Simulation summary

Crystal; Space group; Functional; Result
anatase-type tin(IV) oxide; -; GGA-PBE; unit-cell volume (12 atoms) 175.7 Å³
GaAl2; P-3m1; MACE-MPA-0 (machine-learned potential); "unit-cell volume 50.92 Å³; number of atoms in the cell 3"
CdSc2S4 thiospinel; -; r²SCAN; "unit-cell volume 1251 Å³; number of formula units Z 8; volume per atom 22.34 Å³"
Mg2SbBr; R3m; DFT-LDA; unit-cell volume (hexagonal axes, 12 atoms) 368.3 Å³